MnFeSnSb2(PO4)6 (R3) / r2SCAN+U (remark: the magnetic order is undecided) / largest atomic moment: 4.32 μB / magnetisation: 0.23 T / lead of parallel spins over the best other order: -1 meV per magnetic atom
K3Rh2 (P-1) / DFT-r2SCAN (remark: the magnetic order is undecided) / largest atomic moment: 0.25 μB / magnetisation: 0.02 T / size of the spin polarisation at Fermi level: 9 % / lead of parallel spins over the best other order: 0.0 meV per magnetic atom
MnFeGa2 (I-4m2) / DFT-r2SCAN / largest atomic moment: 3.22 μB / magnetisation: 1.20 T / size of the spin polarisation at Fermi level: 64 % / lead of parallel spins over the best other order: 24 meV per magnetic atom
VNiSi2 (I4/mmm) / DFT-r2SCAN / largest atomic moment: 0.42 μB / magnetisation: 0.18 T / size of the spin polarisation at Fermi level: 72 % / lead of parallel spins over the best other order: 12 meV per magnetic atom
Ti4Mn2InSn (P-4m2) / DFT-r2SCAN / largest atomic moment: 3.52 μB / magnetisation: 0.07 T / size of the spin polarisation at Fermi level: 75 %
Ti3InO (Cmcm) / DFT-r2SCAN (remark: the magnetic order is undecided) / largest atomic moment: 0.18 μB / magnetisation: 0.00 T / size of the spin polarisation at Fermi level: 0.00 % / lead of parallel spins over the best other order: -1 meV per magnetic atom
Nb25S48 (Cm) / r2SCAN+rVV10 (remark: the magnetic order is undecided) / largest atomic moment: 0.40 μB / magnetisation: 0.01 T / size of the spin polarisation at Fermi level: 1 % / lead of parallel spins over the best other order: -7 meV per magnetic atom
ScVN2 (I41/amd) / DFT-r2SCAN / largest atomic moment: 1.28 μB / magnetisation: 0.00 T / size of the spin polarisation at Fermi level: 0.00 % / lead of parallel spins over the best other order: -141 meV per magnetic atom
Ti4TaRe (P4/mmm) / DFT-r2SCAN / largest atomic moment: 0.98 μB / magnetisation: 0.00 T / size of the spin polarisation at Fermi level: 0.00 % / lead of parallel spins over the best other order: -32 meV per magnetic atom
U2PdGa3 (P63/mmc) / DFT-r2SCAN (remark: the magnetic order is undecided) / largest atomic moment: 1.67 μB / magnetisation: 0.00 T / size of the spin polarisation at Fermi level: 0.00 % / lead of parallel spins over the best other order: -4 meV per magnetic atom
rhombohedral LaNiO3 / r2SCAN+U / largest atomic moment: 1.19 μB / magnetisation: 0.20 T / size of the spin polarisation at Fermi level: 100 % / lead of parallel spins over the best other order: 35.4 meV per magnetic atom
PuMgSb2 (P4/nmm) / DFT-r2SCAN / largest atomic moment: 5.27 μB / magnetisation: 0.62 T / size of the spin polarisation at Fermi level: 90 % / lead of parallel spins over the best other order: 19 meV per magnetic atom
Ce3VO6 (P21/c) / r2SCAN+U / largest atomic moment: 1.99 μB / magnetisation: 0.41 T / size of the spin polarisation at Fermi level: 100 % / lead of parallel spins over the best other order: 9 meV per magnetic atom
ZnNi2ZrO5 (Cmcm) / r2SCAN+U / largest atomic moment: 1.67 μB / magnetisation: 0.00 T / lead of parallel spins over the best other order: -3 meV per magnetic atom
Cs2Rb8Cr11Te16 (P1) / DFT-r2SCAN / largest atomic moment: 3.66 μB / magnetisation: 0.03 T / lead of parallel spins over the best other order: -47 meV per magnetic atom
NiCo3Sb3S5 (R3) / DFT-r2SCAN / largest atomic moment: 0.79 μB / magnetisation: 0.12 T / size of the spin polarisation at Fermi level: 100 % / lead of parallel spins over the best other order: 33 meV per magnetic atom
CuCrO4 (P-1) / r2SCAN+U+rVV10 (remark: the magnetic order is undecided) / largest atomic moment: 0.70 μB / magnetisation: 0.14 T / lead of parallel spins over the best other order: 0.0 meV per magnetic atom
Y6CoBi2 (Imm2) / r2SCAN+rVV10 / largest atomic moment: 1.48 μB / magnetisation: 0.18 T / size of the spin polarisation at Fermi level: 32 % / lead of parallel spins over the best other order: -19 meV per magnetic atom
WSi2O6 (C2/c) / r2SCAN+U (remark: the magnetic order is undecided) / largest atomic moment: 0.91 μB / magnetisation: 0.21 T / lead of parallel spins over the best other order: 0.0 meV per magnetic atom
ScHf (P-6m2) / DFT-r2SCAN (remark: the magnetic order is undecided) / largest atomic moment: 0.11 μB / magnetisation: 0.05 T / size of the spin polarisation at Fermi level: 1 % / lead of parallel spins over the best other order: 2 meV per magnetic atom
LiTl2IrO6 (P21/c) / DFT-r2SCAN / largest atomic moment: 0.84 μB / magnetisation: 0.20 T / size of the spin polarisation at Fermi level: 80 % / lead of parallel spins over the best other order: 28 meV per magnetic atom
Co2VO4 (Cm) / r2SCAN+U / largest atomic moment: 2.53 μB / magnetisation: 0.63 T / lead of parallel spins over the best other order: -22 meV per magnetic atom [experimental value: Co2VO4 (spinel, Fd-3m): saturation moment per atom = 0.03 μB (4.2 K)]
Cr5C2Se (Cmmm) / DFT-r2SCAN / largest atomic moment: 3.63 μB / magnetisation: 0.12 T / size of the spin polarisation at Fermi level: 40 %
GdV2O4 (I41/amd) / r2SCAN+rVV10 (remark: the magnetic order is undecided) / largest atomic moment: 6.82 μB / magnetisation: 0.00 T / size of the spin polarisation at Fermi level: 0.00 % / lead of parallel spins over the best other order: -66 meV per magnetic atom
silver iron disulfide (AgFeS2) (Pna21) / DFT-r2SCAN / largest atomic moment: 3.39 μB / magnetisation: 0.00 T / lead of parallel spins over the best other order: -505 meV per magnetic atom
ScCoSi (Pnma) / DFT-r2SCAN / largest atomic moment: 0.63 μB / magnetisation: 0.00 T / size of the spin polarisation at Fermi level: 0.00 % / lead of parallel spins over the best other order: -8 meV per magnetic atom
Y3ZnGa2 (Cmcm) / DFT-r2SCAN / largest atomic moment: 0.12 μB / magnetisation: 0.08 T / size of the spin polarisation at Fermi level: 24 % / lead of parallel spins over the best other order: 6 meV per magnetic atom
Cr2SiOSe4 (R3m) / r2SCAN+rVV10 (remark: the magnetic order is undecided) / largest atomic moment: 2.98 μB / magnetisation: 0.41 T / size of the spin polarisation at Fermi level: 62 % / lead of parallel spins over the best other order: 0.0 meV per magnetic atom
LiCo2Ga (I4/mmm) / DFT-r2SCAN (remark: the magnetic order is undecided) / largest atomic moment: 1.44 μB / magnetisation: 0.66 T / size of the spin polarisation at Fermi level: 8 %
LaCu3Ti4O12 (Immm) / DFT-HSE06 / largest atomic moment: 0.74 μB / magnetisation: 0.11 T / lead of parallel spins over the best other order: 1 meV per magnetic atom
Co8GaB15O32 (P1) / r2SCAN+U / largest atomic moment: 2.64 μB / magnetisation: 0.00 T / lead of parallel spins over the best other order: -5 meV per magnetic atom
Y4Ga2O (P21/m) / DFT-r2SCAN (remark: the magnetic order is undecided) / largest atomic moment: 0.06 μB / magnetisation: 0.02 T / size of the spin polarisation at Fermi level: 24 %